First-principles data

Crystal  Symmetry  Method  400–700 nm absorption cross section per volume of a sphere in water in the small-particle limit [μm²/μm³]  700–1350 nm absorption cross section per volume of a sphere in water in the small-particle limit [μm²/μm³]
rhombohedral Cu4 Pt3  R-3  DFT-r2SCAN  18  4.2
orthorhombic Ge5 Ir3 Pr2  Ibam  DFT-r2SCAN  12  6.5